According to r2SCAN+rVV10, hexagonal Li2PdTe (P63/mmc) has a ρ of 5.58 g/cm^3, a cohesive energy of 3.27 eV per atom and a density of states at the Fermi level of 0.075 per eV per atom.
At the r2SCAN+rVV10 level, KInZr2O6 (P-1) shows a ρ of 4.50 g/cm^3 and a cohesive energy of 6.20 eV per atom.
At the DFT (r2SCAN) level, NaCaSbTe3 (R3c) shows an E_form of -0.9 eV per atom.
According to DFT (r2SCAN), cubic Hf3TaC4 (Pm-3m) has a total magnetic moment per atom of 0.0 Bohr magnetons per atom.
According to DFT (r2SCAN), Li7Tl (Fm-3m) has an E_form of -0.1 eV per atom.
At the PET-OMat-S (machine-learned potential) level, tetragonal GaAl2AsN4 (I-42m) shows an elastic stiffness coefficient c11 of 200.9 GPa, an elastic stiffness coefficient c12 of 120.4 GPa, an elastic stiffness coefficient c13 of 125.2 GPa, an elastic stiffness coefficient c33 of 207.1 GPa and an elastic stiffness coefficient c44 of -619.0 GPa.
According to DD-r2SCANH with spin-orbit coupling, monoclinic AgP2 (P21/c) has a DD-r2SCANH minimum direct gap minus fundamental gap of 0.06 eV.
At the DFT (r2SCAN) level, monoclinic CsBa3Pb2F11 (Cm) shows a cell volume per atom of 21 Å^3/atom.
According to r2SCAN+D4, rhombohedral CuNbF6 (R-3) has a cell volume per atom of 13 Å^3/atom.
At the PBEsol with the coupling to phonons level, monoclinic ZrTiTe4 (P2/m) shows a Sommerfeld constant γ of 8.61 mJ/(mol K²).
According to DFT (r2SCAN), rhombohedral Ba2Rh3Pt (R-3m) has a ρ of 10.54 g/cm^3, a decomposition energy ΔE_d (compound minus competing phases) of 15 meV/atom, a cohesive energy of 4.71 eV per atom and a density of states at the Fermi level of 0.78 per eV per atom.
According to r2SCAN+rVV10, monoclinic Cs2Zn10P3Br13 (Cm) has a cell volume per atom of 28 Å^3/atom.
At the DFT (PBE) level, cubic InCl (Fm-3m) shows a total magnetic moment per atom of 0.0 Bohr magnetons per atom.
According to DFT (PBE), tetragonal KZnAs (P4/nmm) has a total magnetic moment per atom of 0.0 Bohr magnetons per atom.
According to DFT (r2SCAN), tetradymite-type Hf2PTe2 has a current spin polarisation (positive for majority spin) of 0.0 %, an ω_p,min over all directions of 1.92 eV, a maximum plasma frequency over all directions of 4.65 eV, a ρλ of 22.5 10⁻¹⁶ Ω m², a best-axis ρλ product of 16.2 10⁻¹⁶ Ω m² and a worst-axis ρλ product of 99.8 10⁻¹⁶ Ω m².
At the DFT (PBE) level, rhombohedral BaCO3 (R3m) (+4.5% uniaxial strain along [0001], other dimensions held) shows a calculated band gap of 4.3 eV.